Simulation summary

ZrTa2MoGe2 [Fmm2, no. 42] was studied in PBEsol+DMFT, where its Sommerfeld coefficient equals 8.766 mJ/(mol K²).
The (110) facet of Zr2VN2 [C2/m, no. 12] (8.2 Å thick film) was studied in PBEsol+DMFT, where its Sommerfeld coefficient equals 9.575 mJ/(mol K²).
Sc3Zr2Co2 [C2/m, no. 12] (under 12 GPa) was studied in PBEsol+DMFT, where its Sommerfeld coefficient equals 20.454 mJ/(mol K²).
VCo3 [I4/mmm, no. 139] was studied in PBEsol+DMFT, where its Sommerfeld coefficient equals 28.700 mJ/(mol K²).
Within PBEsol+DMFT, NiAu [P4/nmm] is found to have a Sommerfeld coefficient of 16.212 mJ/(mol K²).
PtPd2Tl [P4/mmm] was studied in PBEsol+DMFT, where its Sommerfeld coefficient equals 6.416 mJ/(mol K²).
The (110) facet of ScTa4Fe5 [P4/mmm, no. 123] (4.3 Å thick film) was studied in PBEsol+DMFT, where its Sommerfeld coefficient equals 36.20 mJ/(mol K²).
CrB-type YCo was studied in PBEsol+DMFT, where its Sommerfeld coefficient equals 17.046 mJ/(mol K²).